Simulation summary

[r²SCAN+SOC] As3 Cd4 Rb1 [R-3m, rhombohedral] (remark: The undoped crystal's own electrons and holes change the coefficient by 10 μV/K or more up to 10¹⁹ per cm³ at 300 K, up to 10²⁰ at 600 K and up to 10²⁰ at 900 K, and the second set's often at heavier doping and lower temperature too. Those values, of which some even have their sign reversed, hang on the gap, and on giving electrons and holes the same relaxation time. r2SCAN usually makes a gap too narrow): thermopower S (undoped, a direction, 300 K) = -105 uV/K, thermopower S (undoped, a direction, 600 K) = -85 uV/K, thermopower S (undoped, a direction, 900 K) = -73 uV/K, intrinsic Scc(300 K) = 189 uV/K, intrinsic Scc(600 K) = 173 uV/K, intrinsic Scc(900 K) = 140 uV/K
[HSE06+SOC] ordered Sr0.2Ca0.8Te [I4/mmm, tetragonal]: intrinsic thermopower at 900 K = -268 uV/K